DFT results

| crystal | space group | system | functional | result |
|---|---|---|---|---|
| m-zirconium dioxide | - | electron transport | HSE06+SOC | thermopower S with 1e+18 carriers/cm³ at 600 K -693 μV K⁻¹; thermopower S with 1e+19 carriers/cm³ at 600 K -495 μV K⁻¹; thermopower S with 1e+20 carriers/cm³ at 600 K -300 μV K⁻¹; thermopower S with 1e+21 carriers/cm³ at 600 K -126 μV K⁻¹ |
| C20H30N8O8 | P-1 | - | r²SCAN+rVV10 | B_0 12 GPa |
| Pt2HfSe5Te | P3m1 | - | GGA-PBEsol | DOS near E_F (about ±0.2 eV) 0.181 states/eV per atom |
| AlGa2Zr | P4/mmm | - | r2SCAN meta-GGA | unscreened intraband plasma energy 7.23 eV; minimum Drude plasma frequency over polarization directions 6.94 eV; first (lowest) plasmon energy 15.44 eV; plasmonic quality factor −ε_1/ε_2 at 633 nm 0.30; solar absorptance of an opaque sample 33 %; luminous transmittance of a 10 nm thick film 27 % |
| Pt2IrRh2Co2 | C2/m | - | r2SCAN meta-GGA | logarithmic volume derivative of the magnetic moment 1.81; K 246 GPa |
| Al2RhSr | Cmcm | - | r2SCAN meta-GGA | number of 4d electrons per rhodium atom in filled states 8.7; occupied Rh 4d band center relative to the Fermi level -2.61 eV; number of 3p electrons per aluminum atom in filled states 2.3; occupied Al 3p band center relative to the Fermi level -2.63 eV |
| C13H12N2O5 | P-1 | - | r²SCAN+rVV10 | average C Bader charge 0.35 e; average H Bader charge 0.07 e; average O Bader charge -0.90 e; average N Bader charge -0.44 e |
| Li8CoO6 | P63cm | - | r²SCAN+U | total magnetic moment per atom 0.33 μ_B/atom |
| M-ytterbium tantalate | - | - | r2SCAN meta-GGA | E_above_hull 0.0 meV per atom; cohesive energy E_c 6.92 eV per atom; calculated density 9.74 g/cm3; energy of formation including the spin-orbit interaction -3.377 eV per atom |
| trigonal La2O3(0001) covered by tetragonal LaOF(101) | - | - | r²SCAN+rVV10 with HSE06 band edges | band offset VBM(film) − VBM(substrate) -0.109 eV; band offset CBM(film) − CBM(substrate) 1.01 eV |
| BaSr3Mo4O12 | P4/nmm | - | r²SCAN+U | valence band effective density of states N_v at 300 K 1.1e+20 cm^-3; energy separation to the next valence band of the same spin 0.00 eV; magnitude of the VBM offset between spin channels 0.02 eV |
| stannite SnCdAg2S4 | - | constrained to the Ag2ZnSnS4 lattice | HSE06 hybrid DFT | computed minimum direct energy gap 1.427 eV |